DFT results

## trigonal PbGaNpCl6 (P-31c, #163)
r2SCAN+U results
minimum neptunium–chlorine bond distance d_min: 2.76 angstrom
minimum lead–chlorine bond distance d_min: 2.90 angstrom
minimum gallium–chlorine bond distance d_min: 3.05 angstrom

## monoclinic Ca3NiGe3 (C2/m, #12)
DFT (r2SCAN) results
atomic volume: 21.8 Å³ per atom